Computed values

Task: estimate the r2SCAN result for Cr6MgGe6 [Amm2, no. 38].
Answer: E above hull 13 meV per atom, atomization energy per atom 3.57 eV per atom, density of states at the Fermi energy 0.25 per eV per atom, bare Sommerfeld coefficient 7.8 mJ/(mol K²) and crystallographic density Dx 6.39 g cm⁻³